Computed values

| Formula | Symmetry | Method | Result |
|---|---|---|---|
| BaSb | P-62m | r2SCAN+rVV10 | energy above the convex hull 2 meV atom⁻¹; atomization energy per atom 3.73 eV/atom; density 5.02 g/cm^3; ΔE_f with SOC -1.224 eV/atom |
| HgTc2O8 | P-3m1 | r2SCAN+rVV10 | energy above the convex hull 0.0 meV atom⁻¹; atomization energy per atom 4.62 eV/atom; density 5.31 g/cm^3; ΔE_f with SOC -1.261 eV/atom |
| RuSbO4 | I4_1md | DFT (r2SCAN) | energy above the convex hull 0.0 meV atom⁻¹; atomization energy per atom 4.72 eV/atom; density 7.04 g/cm^3; ΔE_f with SOC -1.348 eV/atom |
| CaVSi4O11 | Pna2_1 | r2SCAN+U | energy above the convex hull 59 meV atom⁻¹; density 2.42 g/cm^3 |